{"formula": "cubic KSbO3", "xc": "r2SCAN meta-GGA", "3p-projected electron count per K site in the occupied bands": 6.0, "potassium 3p band centre (filled states only, valence band top at zero) [eV]": -11.39, "5s-projected electron count per Sb site in the occupied bands": 0.7, "antimony 5s band centre (filled states only, valence band top at zero) [eV]": -7.71, "5p-projected electron count per Sb site in the occupied bands": 1.1, "antimony 5p band centre (filled states only, valence band top at zero) [eV]": -4.18}
{"formula": "Ta6MoCr", "sg": "I4/mmm", "xc": "r2SCAN meta-GGA", "electric field gradient (EFG) V_zz at molybdenum nuclei [×10²¹ V/m²]": -2.88, "Mo quadrupolar asymmetry parameter η_Q": 0.00, "abs(C_Q) for Mo [MHz]": 1.53, "highest nuclear quadrupole resonance frequency of molybdenum [MHz]": 0.460, "electric field gradient (EFG) V_zz at chromium nuclei [×10²¹ V/m²]": 1.09, "Cr quadrupolar asymmetry parameter η_Q": 0.00}
{"formula": "CsCrSnS4", "sg": "Pm", "xc": "r²SCAN+rVV10", "Bader partial charge averaged over Cs sites [e]": 0.83, "Bader partial charge averaged over Cr sites [e]": 1.43, "Bader partial charge averaged over Sn sites [e]": 1.70, "Bader partial charge averaged over S sites [e]": -0.99}
{"formula": "Co5Si6", "sg": "Immm", "xc": "DFT (PBEsol)", "magnetic moment per atom [Bohr magnetons per atom]": 0.17}